- Ru2 Si1 [Fm3̄m], 12 GPa: r2SCAN lowest optical phonon at the zone centre (negative if imaginary) 215.6 cm⁻¹